First-principles data

Crystal & Space group & Case & Theory & Remark & Result \\
\hline
Ba2Ir2Zn3Ga & Cm & - & r²SCAN & - & optical absorption per unit volume of a small spherical particle in water between 400 and 700 nm 19 μm²/μm³; optical absorption per unit volume of a small spherical particle in water between 700 and 1350 nm 6.5 μm²/μm³ \\
orthorhombic Al$_4$CO$_4$ (aluminum tetraoxycarbide) & Cmc2$_1$ & C self-interstitial ($\mathrm{C_{i}}$) & r2SCAN with HSE06 band edges & - & ε(-/2-) − E$_v$ 4.88 eV; E$_c$ − ε(-/2-) 0.30 eV \\
tetragonal CaCo$_2$GeSi & I4mm & - & HSE06 & - & average DOS within approximately ±0.4 eV of the Fermi level 0.234 states/eV per atom \\
rhombohedral SSc$_2$(10-14) & R-3m & - & r2SCAN+rVV10 & - & surface energy γ 1.00 J m-2 \\
monoclinic Au$_4$PdTi & C2/m & - & r²SCAN & - & formation energy -0.28 eV per atom \\
hexagonal Al$_9$CaMn & P6$_3$/mmc & - & r²SCAN & - & Mn 3d orbital occupancy per atom 6.2; E$_F$-referenced center of mass of the occupied Mn 3d partial DOS -1.88 eV; Al 3p orbital occupancy per atom 2.2; E$_F$-referenced center of mass of the occupied Al 3p partial DOS -3.68 eV \\
hexagonal BiPd$_2$(10-10) & P-62m & film thickness 6.7 Å & r²SCAN & doubtful: the k-mesh, or the interpolation on it, may be too coarse & work function Φ 4.36 eV \\
monoclinic AgFMoO$_3$ & P2$_1$/m & - & HSE06 & - & computed smallest direct band-gap energy E$_g$,dir 3.14 eV; computed fundamental gap including spin–orbit effects 3.08 eV \\
Er2 Ho1 Na3 Te6 & C2/m & - & r2SCAN+rVV10 & - & shortest Er–Te distance 3.05 angstrom; shortest Ho–Te distance 3.06 angstrom; shortest Na–Te distance 3.20 angstrom \\
tetragonal AlCu$_2$GeY & I4mm & - & r²SCAN & - & spectral reflectance R(λ) at 450 nm 43 %; spectral reflectance R(λ) at 550 nm 47 %; spectral reflectance R(λ) at 633 nm 49 %; spectral reflectance R(λ) at 650 nm 49 % \\
tetragonal Ca$_2$GaP$_3$Pd$_7$ & I-4m2 & - & r²SCAN & - & volume 16.8 Å3/atom \\
MgNiIn3 & P21/m & - & r²SCAN & - & real relative permittivity (n² − k²) at 633 nm -14; ε″(633 nm) 26 \\